Mg3P2 (trimagnesium diphosphide) [P-3m1, trigonal] / PBEsol / heat capacity at constant pressure at 300 K 113.90 J/(mol K) / entropy at 298.15 K 129.40 J/(mol K) / long-wavelength refractive index (mean over directions) 3.049 [experiment: Mg3P2 (Ia-3): standard entropy 77 J/(mol K) (298 K)]
Au2Ag3Ge [Imma, orthorhombic] / r2SCAN / energy above hull 131 meV/atom / cohesive energy 3.15 eV/atom / states at Fermi level 0.29 per eV per atom / unenhanced Sommerfeld coefficient 4.14 mJ/(mol K²) / density 12.22 g/cm³ / formation energy with spin-orbit coupling 0.071 eV/atom